According to HSE06 + spin-orbit coupling, rhombohedral Bi$_{2}$TeS$_{2}$ (space group R3m, #160) has an intrinsic Seebeck coefficient at room temperature with DOS scattering of -436 uV/K, an intrinsic Seebeck coefficient at 600 K with DOS scattering of -274 uV/K and an intrinsic Seebeck coefficient at 900 K with DOS scattering of -195 uV/K.